DFT results

Q: What does r2SCAN give for CaGeSeO6 (space group P312)?
A: The first-neighbor distance r(Se–O) is 1.80 Å, the first-neighbor distance r(Ge–O) is 1.89 Å and the first-neighbor distance r(Ca–O) is 2.37 Å.